Simulation summary

DFT-r2SCAN gives InO(OH) (Pmn2$_1$) a vibrational entropy S$_{vib}$ at T = 50 K of 3.6 J/(mol K), a vibrational entropy S$_{vib}$ at T = 100 K of 14.8 J/(mol K), a vibrational entropy S$_{vib}$ at T = 200 K of 40.0 J/(mol K), a vibrational entropy S$_{vib}$ at T = 298 K of 62.0 J/(mol K), a vibrational entropy S$_{vib}$ at T = 600 K of 112.0 J/(mol K) and a vibrational entropy S$_{vib}$ at T = 1000 K of 155.2 J/(mol K). r²SCAN+rVV10 gives C$_{12}$H$_8$FeN$_{10}$ (C2/m) a vibrational entropy S$_{vib}$ at T = 50 K of 50 J/(mol K), a vibrational entropy S$_{vib}$ at T = 100 K of 121 J/(mol K), a vibrational entropy S$_{vib}$ at T = 200 K of 254 J/(mol K), a vibrational entropy S$_{vib}$ at T = 298 K of 372 J/(mol K), a vibrational entropy S$_{vib}$ at T = 600 K of 670 J/(mol K) and a vibrational entropy S$_{vib}$ at T = 1000 K of 967 J/(mol K). r²SCAN+rVV10 gives BaCuS$_3$ (barium copper sulfide) (P2$_1$) a vibrational entropy S$_{vib}$ at T = 50 K of 23.5 J/(mol K), a vibrational entropy S$_{vib}$ at T = 100 K of 64.0 J/(mol K), a vibrational entropy S$_{vib}$ at T = 200 K of 128.0 J/(mol K), a vibrational entropy S$_{vib}$ at T = 298 K of 172.5 J/(mol K), a vibrational entropy S$_{vib}$ at T = 600 K of 256.0 J/(mol K) and a vibrational entropy S$_{vib}$ at T = 1000 K of 318.5 J/(mol K). r²SCAN+U predicts that CrIrF$_6$ (chromium iridium fluoride) (R-3) has a vibrational entropy S$_{vib}$ at T = 50 K of 9.6 J/(mol K), a vibrational entropy S$_{vib}$ at T = 100 K of 39.2 J/(mol K), a vibrational entropy S$_{vib}$ at T = 200 K of 106.4 J/(mol K), a vibrational entropy S$_{vib}$ at T = 298 K of 164.0 J/(mol K), a vibrational entropy S$_{vib}$ at T = 600 K of 286.4 J/(mol K) and a vibrational entropy S$_{vib}$ at T = 1000 K of 384.8 J/(mol K). DFT-r2SCAN predicts that CuMnHfSe4 (Imma) has a vibrational entropy S$_{vib}$ at T = 50 K of 37.8 J/(mol K), a vibrational entropy S$_{vib}$ at T = 100 K of 104.3 J/(mol K), a vibrational entropy S$_{vib}$ at T = 200 K of 205.1 J/(mol K), a vibrational entropy S$_{vib}$ at T = 298 K of 270.2 J/(mol K), a vibrational entropy S$_{vib}$ at T = 600 K of 389.9 J/(mol K) and a vibrational entropy S$_{vib}$ at T = 1000 K of 478.1 J/(mol K). DFT-r2SCAN gives Cu$_{11}$V$_6$O$_{26}$ (copper vanadium oxide) (P-1) a vibrational entropy S$_{vib}$ at T = 50 K of 56 J/(mol K), a vibrational entropy S$_{vib}$ at T = 100 K of 219 J/(mol K), a vibrational entropy S$_{vib}$ at T = 200 K of 563 J/(mol K), a vibrational entropy S$_{vib}$ at T = 298 K of 860 J/(mol K), a vibrational entropy S$_{vib}$ at T = 600 K of 1496 J/(mol K) and a vibrational entropy S$_{vib}$ at T = 1000 K of 2012 J/(mol K). DFT-r2SCAN gives NaBa$_4$B$_3$N$_6$ (Im-3m) a vibrational entropy S$_{vib}$ at T = 50 K of 46 J/(mol K), a vibrational entropy S$_{vib}$ at T = 100 K of 130 J/(mol K), a vibrational entropy S$_{vib}$ at T = 200 K of 269 J/(mol K), a vibrational entropy S$_{vib}$ at T = 298 K of 368 J/(mol K), a vibrational entropy S$_{vib}$ at T = 600 K of 570 J/(mol K) and a vibrational entropy S$_{vib}$ at T = 1000 K of 735 J/(mol K). DFT-r2SCAN gives ZrMoGe (zirconium molybdenum germanide) (Pnma) a vibrational entropy S$_{vib}$ at T = 50 K of 4.8 J/(mol K), a vibrational entropy S$_{vib}$ at T = 100 K of 23.7 J/(mol K), a vibrational entropy S$_{vib}$ at T = 200 K of 61.2 J/(mol K), a vibrational entropy S$_{vib}$ at T = 298 K of 87.6 J/(mol K), a vibrational entropy S$_{vib}$ at T = 600 K of 138.0 J/(mol K) and a vibrational entropy S$_{vib}$ at T = 1000 K of 175.8 J/(mol K).